First-principles data

Q: What does r²SCAN with HSE06 band edges give for a Ge-for-B substitution in AgBO2 in No. 9 (remark: further charges may be stable)?
A: The unpaired electrons (charge 0) is 1 and the unpaired electrons (charge -1) is 0.00.